Crystal & Space group & Functional & Result \\
\hline
Mg3LuTi2N3O3 & C2/m, monoclinic & r²SCAN & volume of the conventional unit cell 246.2 Å³; number of atoms in the cell 24; volume per atom 10.26 Å³ \\
Cd3Zn2S5 & R3m, rhombohedral & PET-OMat-S (machine-learned potential) & volume of the conventional unit cell (hexagonal axes) 710.9 Å³; number of formula units Z 3 \\
δ-AuSn & P63/mmc, hexagonal & PBEsol & volume of the conventional unit cell 90.22 Å³; number of atoms in the cell 4 \\
PbGe2Cl6 & C2/m, monoclinic & PBEsol & volume of the conventional unit cell (18 atoms) 616.1 Å³ \\
BiFeO2S & Pmm2, orthorhombic & rev-vdW-DF2 & volume of the conventional unit cell (Z = 1) 76.16 Å³ \\
NiIn & P63/mmc, hexagonal & r²SCAN & volume of the conventional unit cell (Z = 2) 69.29 Å³; volume per atom 17.32 Å³ \\
half-Heusler YNiSb & - & r²SCAN & volume of the conventional unit cell 253.9 Å³; number of atoms in the cell 12 \\
InGaMgO4 & R3m, rhombohedral & HSE06 & volume of the conventional unit cell (hexagonal axes) 243.3 Å³; number of atoms in the cell 21; volume per atom 11.59 Å³ \\
Ca2ZnN2 & I4/mmm, tetragonal & HSE06 & volume of the conventional unit cell (Z = 2) 160.6 Å³; volume per atom 16.06 Å³ \\
Lu2SnO & P4/nmm, tetragonal & r²SCAN & volume of the conventional unit cell 165.2 Å³; number of atoms in the cell 8 \\
sodalite-type Ca4Al6O13 & - & r²SCAN & volume of the conventional unit cell 680.3 Å³; number of formula units Z 2 \\
VGa3 & I4/mmm & PBE & volume of the conventional unit cell (8 atoms) 119.1 Å³; volume per atom 14.89 Å³ \\
SrAg5 & P6/mmm, hexagonal & WC & volume of the conventional unit cell (6 atoms) 126.8 Å³ \\
BaSI & C2/m, monoclinic & HSE06 & volume of the conventional unit cell 449.5 Å³; number of atoms in the cell 12; volume per atom 37.46 Å³ \\
KBa2CoO4 & I4/mmm & r²SCAN+U & volume of the conventional unit cell (16 atoms) 271.7 Å³ \\
CaZnF4 & P4/mmm & PBE & volume of the conventional unit cell (6 atoms) 74.55 Å³; volume per atom 12.43 Å³ \\
Ti3NbAl2 & P-3m1, trigonal & r²SCAN & volume of the conventional unit cell (6 atoms) 99.30 Å³; volume per atom 16.55 Å³ \\
Na4Al2TaNbO10 & Pm, monoclinic & r²SCAN & volume of the conventional unit cell (36 atoms) 432.0 Å³; volume per atom 12.00 Å³ \\
Lu2MoFe3 & P63/mmc, hexagonal & r²SCAN & volume of the conventional unit cell 198.1 Å³; number of formula units Z 2 \\
TaW & Cmmm, orthorhombic & PBE & volume of the conventional unit cell 68.09 Å³; number of atoms in the cell 4; volume per atom 17.02 Å³ \\
TaV2ReB8 & P6/mmm, hexagonal & r²SCAN & volume of the conventional unit cell (12 atoms) 99.96 Å³ \\
LiV2O5 & Pmn21, orthorhombic & PBE+U & volume of the conventional unit cell (16 atoms) 204.3 Å³ \\
Hf5Pd & P2/m, monoclinic & PBEsol & volume of the conventional unit cell 119.8 Å³; number of atoms in the cell 6; volume per atom 19.96 Å³ \\
Hf2ZrSnS8 & C2/m & r²SCAN+D3(BJ) & volume of the conventional unit cell 545.9 Å³; number of formula units Z 2; volume per atom 22.74 Å³ \\